Computed values

Crystal	Space group	System	Functional	Result
BaAgAs	P63/mmc	Ni on Ag's site	r²SCAN+rVV10 with HSE06 band edges	number of unpaired electrons in the 0 charge state 1; number of unpaired electrons in the -1 charge state 0.00
In8Te12S3	C2/c	-	r²SCAN+rVV10	centroid of the occupied Te 5p PDOS (E_VBM = 0) -2.30 eV; 3p-projected electron count per S site in the occupied bands 4.7; centroid of the occupied S 3p PDOS (E_VBM = 0) -2.68 eV